First-principles data

We ran r²SCAN+D4 on GaTeI [P3m1] and found that its volume of the conventional unit cell (Z = 1) is 105.6 Å³ and its volume per atom is 35.20 Å³.
When Rb3Pt4Tl4 [I-43m] is calculated with DFT-PBEsol, the conventional cell volume (22 atoms) is 598.6 Å³.
When CsCl-type CaCd is calculated with DFT-PBE, the unit cell volume (Z = 1) is 56.80 Å³.
We ran CAM-B3LYP on Pb2SnSe2Te [P3m1] (remark: doubtful: it relaxed to a cell whose proportions differ from the given one's by over 8%) and found that its conventional cell volume (6 atoms) is 199.0 Å³.